We ran HSE06 on rutile zinc fluoride and found that its unit cell volume is 70.62 Å³ and its number of atoms in the cell is 6.
When Co<sub>5</sub>O<sub>4</sub>(AsO<sub>4</sub>) [F-43m, #216] is calculated with r²SCAN+U, the unit cell volume (56 atoms) is 586.3 Å³.
When Li<sub>3</sub>La<sub>3</sub>Bi<sub>4</sub> [I-43d, #220] is calculated with PBE, the unit cell volume (Z = 4) is 1080 Å³ and the volume per atom is 27.00 Å³.
When FeZn5Cd [Ama2] is calculated with PBEsol, the unit cell volume (28 atoms) is 415.9 Å³.
When VCr<sub>7</sub> [I4/mmm, #139] is calculated with AM05, the unit cell volume is 180.4 Å³, the number of atoms in the cell is 16 and the volume per atom is 11.27 Å³.
When Y<sub>3</sub>Sc<sub>5</sub>N<sub>8</sub> [Cmm2, #35] is calculated with PET-MAD-S 1.6+D3(BJ) (machine-learned potential), the unit cell volume is 398.1 Å³ and the number of formula units Z is 2.
When Hg<sub>4</sub>SeTe<sub>3</sub> [I-42m, #121] is calculated with PBEsol, the unit cell volume (16 atoms) is 529.4 Å³ and the volume per atom is 33.09 Å³.
We ran r²SCAN on Ni4IrPt3 [C2/m] and found that its unit cell volume is 208.0 Å³ and its number of atoms in the cell is 16.